DFT results

ZnMnF$_{4}$ (space group P2$_{1}$/c) / r²SCAN+U / distance to the next valence band of its spin 0.00 eV
Zn$_{2}$FeWO$_{6}$ (space group P2$_{1}$/c) / r²SCAN+U / distance to the next valence band of its spin 0.00 eV
BaNpTcO$_{6}$ (space group P312) / r2SCAN meta-GGA / distance to the next valence band of its spin 0.00 eV
AgV$_{2}$O$_{6}$ (space group C2/c) / r2SCAN meta-GGA / distance to the next valence band of its spin 0.25 eV
Cu$_{2}$MnSiS$_{4}$ (space group I$\bar{4}$2m) / r2SCAN meta-GGA / distance to the next valence band of its spin 0.00 eV
Cs$_{2}$LiPuF$_{6}$ (space group Fm$\bar{3}$m) / r2SCAN meta-GGA / distance to the next valence band of its spin 0.19 eV
rhombohedral europium oxide fluoride / r2SCAN meta-GGA / distance to the next valence band of its spin 0.15 eV
BaSrNbWO$_{6}$ (space group F$\bar{4}$3m) / r²SCAN+U / distance to the next valence band of its spin 0.46 eV